Crystal; Space group; Theory; Bulk modulus [GPa]
Sn2RhMg; C2/m; DFT-r2SCAN; 84
W4Re2C5; R3m; DFT-r2SCAN; 404
Al3CuNi; P2/m; DFT-r2SCAN; 133
SrSb2F12; P-1; r2SCAN+rVV10; 28
Sc3SbSe2; C2/c; DFT-r2SCAN; 79
Bi5Gd3O12; I-43m; DFT-r2SCAN; 66
Pt7YSi2; I4/mmm; DFT-r2SCAN; 209
AlGa3La2N6; P1; DFT-r2SCAN; 153